Q: What does vdW-DF-cx give for Y2Co3Al (R-3m, No. 166)?
A: The conventional cell volume (hexagonal axes, 18 atoms) is 279.3 Å³.

Task: estimate the SevenNet-0 (machine-learned potential) result for MnFeCo2Pt4 (Pmm2, No. 25).
Answer: unit cell volume (Z = 1) 110.7 Å³

Task: estimate the r2SCAN result for ScAl2InO6 (Cm).
Answer: unit cell volume 221.6 Å³, number of formula units Z 2 and volume per atom 11.08 Å³

Task: estimate the SCAN+rVV10 result for Tl3In5S4 (P3m1, No. 156).
Answer: cell volume (Z = 1) 323.6 Å³

Task: estimate the PBE result for TaNb2CP2 (Cm, No. 8).
Answer: volume of the unit cell 175.8 Å³ and number of atoms in the cell 12

Q: What does MACE-MPA-0 (machine-learned potential) give for Zr2HfTiO8 (Immm, No. 71)?
A: The cell volume V is 300.5 Å³ and the number of atoms in the cell is 24.

Q: What does r2SCAN give for Sr2ZrAlO6 (Fm-3m, No. 225)?
A: The unit cell volume is 498.9 Å³, the number of formula units Z is 4 and the volume per atom is 12.47 Å³.

Task: estimate the r2SCAN result for Be3MgSeTe3 (R3m).
Answer: cell volume (hexagonal axes) 569.4 Å³, number of atoms in the cell 24 and volume per atom 23.73 Å³

Q: What does r2SCAN+rVV10 give for BaPbBr4 (P4/mmm)?
A: The cell volume V (6 atoms) is 209.9 Å³.

Task: estimate the r2SCAN+rVV10 result for Pt2NiCuAl6 (P3m1, No. 156).
Answer: unit cell volume (10 atoms) 149.6 Å³

Task: estimate the PET-OMAD-S (machine-learned potential) result for Ti6AlSn (P4/mmm, No. 123).
Answer: conventional cell volume (Z = 1) 133.9 Å³

Task: estimate the r2SCAN result for HfZrIn2N4 (Imma, No. 74).
Answer: cell volume 393.4 Å³, number of formula units Z 4 and volume per atom 12.29 Å³

Task: estimate the HSE06 result for Ta2PtNiCu2Al2 (P-4m2, No. 115).
Answer: unit cell volume (8 atoms) 114.0 Å³

Task: estimate the LDA result for CuBiS2 (R-3m, No. 166).
Answer: cell volume (hexagonal axes, 12 atoms) 225.5 Å³

Task: estimate the PBE result for Y2TaNbO8 (C2, No. 5).
Answer: cell volume (24 atoms) 301.2 Å³

Task: estimate the r2SCAN result for RbGd(SO4)2·H2O (P21/c, No. 14).
Answer: conventional cell volume (Z = 4) 783.0 Å³

Task: estimate the PBE+U result for A-site-ordered perovskite LaCu3Fe4O12.
Answer: unit cell volume (Z = 2) 422.8 Å³

Q: What does PET-OMat-S (machine-learned potential) give for rhombohedral elemental bismuth?
A: The volume of the unit cell (hexagonal axes) is 220.1 Å³ and the number of atoms in the cell is 6.

Q: What does r2SCAN give for LaY2Mg2 (Cmcm, No. 63)?
A: The cell volume V (20 atoms) is 606.2 Å³.

Task: estimate the GFN1-xTB (tight binding) result for ordered Ge0.25Si0.75 (Pmc21, No. 26).
Answer: unit cell volume 180.7 Å³ and number of atoms in the cell 8

Task: estimate the PBE result for hcp metallic rhodium (P63/mmc, No. 194).
Answer: volume of the conventional unit cell (2 atoms) 28.18 Å³ and volume per atom 14.09 Å³

Q: What does MS1 give for Ca2Ta2O7 (calcium pyrotantalate) (Fd-3m, No. 227)?
A: The conventional cell volume is 1151 Å³ and the number of atoms in the cell is 88.

Task: estimate the AM05 result for Sc3Ir2Sn3 (P-62m, No. 189).
Answer: conventional cell volume 154.4 Å³, number of atoms in the cell 8 and volume per atom 19.29 Å³

Task: estimate the r2SCAN result for Sr2Lu2O5 (P21/m, No. 11).
Answer: volume of the conventional unit cell 537.1 Å³ and number of atoms in the cell 36